Formula; Space group; System; Method; Remark; Result
HgIn4P4S; R3m; O on P's site, site 3a at 0 0 0.05, in the growth that favours it most; r²SCAN+rVV10 with HSE06 band edges; -; E_form (E_F at midgap) 1.84 eV
YWB4; Pbam, orthorhombic; -; r²SCAN with spin–orbit coupling; The undoped crystal's own electrons and holes change the coefficient by 10 μV/K or more up to 10¹⁸ per cm³ at 300 K, up to 10¹⁹ at 600 K and up to 10²⁰ at 900 K, and the second set's often at heavier doping and lower temperature too. Those values, of which some even have their sign reversed, hang on the gap, and on giving electrons and holes the same relaxation time. r2SCAN usually makes a gap too narrow. HSE06 gives these bands a gap of 0.44 eV; "S_undoped(300 K) 57 uV/K; S_undoped(600 K) -20 uV/K; S_undoped(900 K) -67 uV/K"